FePtAl (space group P6$_{3}$/mmc, no. 194) was studied in r2SCAN meta-GGA, where its unit cell volume equals 84.30 Å³ and its number of formula units Z equals 2. Fe$_{4}$O$_{5}$ (space group Cmcm, no. 63) was studied in r²SCAN+U, where its unit cell volume (Z = 4) equals 361.8 Å³. FeCo$_{5}$Al$_{4}$ (space group P4/mmm, no. 123) was studied in r2SCAN meta-GGA, where its unit cell volume equals 113.6 Å³ and its number of atoms in the cell equals 10. Within GFN1-xTB (tight binding), In$_{2}$PAs (space group P3m1, no. 156) is found to have a unit cell volume (4 atoms) of 109.0 Å³ and a volume per atom of 27.25 Å³. Within r2SCAN meta-GGA, Y6MgSi2S14 (space group P3) is found to have a unit cell volume of 478.9 Å³ and a number of atoms in the cell of 23. Within r2SCAN meta-GGA, NaAg$_{3}$S$_{2}$ (space group R$\bar{3}$m, no. 166) is found to have a volume of the conventional unit cell (hexagonal axes, Z = 3) of 382.7 Å³. Within DFT (PBEsol), PdPtSe$_{4}$ (space group Pca2$_{1}$, no. 29) is found to have a volume of the unit cell of 462.1 Å³, a number of formula units Z of 4 and a volume per atom of 19.26 Å³. Within r2SCAN meta-GGA, Fe2CrSe4 (space group P-1) is found to have a cell volume of 137.8 Å³, a number of formula units Z of 1 and a volume per atom of 19.68 Å³. CsLiO2Cl (space group Cm) was studied in SevenNet-0 (machine-learned potential), where its volume of the conventional unit cell (10 atoms) equals 254.7 Å³ and its volume per atom equals 25.47 Å³. CuZn$_{2}$AlSe$_{4}$ (space group I$\bar{4}$2m, no. 121) was studied in r²SCAN+rVV10, where its cell volume V (16 atoms) equals 350.2 Å³. Within r²SCAN+D4, MgZn$_{4}$O$_{5}$ (space group C2/m, no. 12) is found to have a volume of the conventional unit cell (20 atoms) of 191.0 Å³. Within PET-MAD-S 1.6 (machine-learned potential), Hg2Zn3S2Te3 (space group Imm2) is found to have a conventional cell volume of 545.1 Å³ and a number of formula units Z of 2.